At the r²SCAN level, O<sub>4</sub>Sc<sub>2</sub>Sn [Pnma] shows a total magnetic moment of 0.00 μB/formula unit. At the r²SCAN level, Hf5CuSn3 [P63/mcm] shows a total magnetic moment of 0.00 μB/formula unit. At the r²SCAN level, Fe<sub>3</sub>Mg<sub>2</sub>O<sub>8</sub>V [C2/m] (remark: another spin order may be lower) shows a total magnetic moment of 3.00 μB/formula unit. According to r²SCAN, Mo<sub>3</sub>N<sub>6</sub>W [C2/m] has a total magnetic moment of 0.00 μB/formula unit. At the HSEsol level, WFe2Ni [I-4m2] shows a total magnetic moment of 3.91 μB/formula unit. According to r2SCAN+rVV10, CsH<sub>3</sub>Sr [Pm-3m] has a total magnetic moment of 0.00 μB/formula unit. At the r²SCAN level, CuMgF4 [Cmmm] shows a total magnetic moment of 0.00 μB/formula unit. According to LAK, FeO<sub>6</sub>Sb<sub>2</sub>Ti [Pmm2] (remark: not the ground state) has a total magnetic moment of 4.02 μB/formula unit. At the r²SCAN level, CoGaGe2 [P-3m1] shows a total magnetic moment of 0.00 μB/formula unit. According to r²SCAN, Cr<sub>5</sub>KS<sub>8</sub> [C2/m] has a total magnetic moment of 0.00 μB/formula unit. According to HSEsol, RhZn15Sn16Sb32 [P-4] has a total magnetic moment of 0.00 μB/formula unit. According to r²SCAN, BaO<sub>3</sub>Tc [Pm-3m] has a total magnetic moment of 0.00 μB/formula unit. At the r2SCAN+rVV10 level, Ga<sub>3</sub>P<sub>4</sub> [Pmn2<sub>1</sub>] shows a total magnetic moment of 0.00 μB/formula unit. At the HSE level, AlNOZn [P3m1] shows a total magnetic moment of 0.00 μB/formula unit. At the r²SCAN level, Cu<sub>15</sub>La<sub>2</sub>Pd<sub>2</sub> [R-3m] shows a total magnetic moment of 0.00 μB/formula unit. According to r2SCANh, Ag<sub>2</sub>N<sub>2</sub>S<sub>2</sub>TiZr [Pm] has a total magnetic moment of 0.00 μB/formula unit. At the GGA-PBEsol level, CoMo<sub>5</sub>Ta<sub>2</sub> [Pmmm] (remark: another spin order may be lower) shows a total magnetic moment of 1.45 μB/formula unit. According to HISS, MnCo2Tl3 [P4/mmm] (remark: another spin order may be lower) has a total magnetic moment of 8.77 μB/formula unit. At the r²SCAN level, Eu<sub>2</sub>N<sub>8</sub>Si<sub>5</sub> [Pmn2<sub>1</sub>] shows a total magnetic moment of 14.00 μB/formula unit. According to r²SCAN, FeSb<sub>2</sub>Zr<sub>6</sub> [P-62m] has a total magnetic moment of 0.00 μB/formula unit. According to r²SCAN, IrNi<sub>2</sub>Pt<sub>2</sub> [I4mm] has a total magnetic moment of 0.00 μB/formula unit. At the r2SCAN+U+rVV10 level, MgMn2O4 [I41/amd] shows a total magnetic moment of 0.00 μB/formula unit. According to r2SCAN+rVV10, NaPb<sub>2</sub>RbS<sub>3</sub> [Cc] has a total magnetic moment of 0.00 μB/formula unit. At the r²SCAN level, BaCuGa [P2<sub>1</sub>3] shows a total magnetic moment of 0.00 μB/formula unit. According to r²SCAN, PdNbO4 [Imm2] (remark: the magnetic order is undecided) has a total magnetic moment of 1.00 μB/formula unit. According to r2SCAN+U, Cl<sub>6</sub>KNpSc [C2/c] has a total magnetic moment of 5.00 μB/formula unit. According to r2SCAN+rVV10, Rb2P3 [Fmmm] has a total magnetic moment of 0.00 μB/formula unit. According to HSE, Fe8Ga7BTe8O48 [P3] (remark: the magnetic order is undecided) has a total magnetic moment of 0.00 μB/formula unit. According to r2SCAN+D3, rock-salt TiN [Fm-3m] has a total magnetic moment of 0.00 μB/formula unit. At the r²SCAN level, CoIn2IO8 [Cmmm] shows a total magnetic moment of 0.00 μB/formula unit. According to r²SCAN, KNaTe<sub>4</sub>Tl<sub>2</sub> [I422] has a total magnetic moment of 0.00 μB/formula unit. According to r²SCAN, Pt<sub>4</sub>Sc<sub>3</sub>Si<sub>4</sub> [Immm] has a total magnetic moment of 0.00 μB/formula unit.